Simulation summary

With HSE06, we obtain for Au₃Mg₂Sb (space group P3̄m1) a unit-cell volume of 116.2 Å³ and a number of formula units Z of 1.